In4GaP4As in Imm2, on the lattice of In4GaP4Sb | GFN1-xTB (tight binding) | lowest optical phonon at the zone centre (negative if imaginary): 38.66 cm⁻¹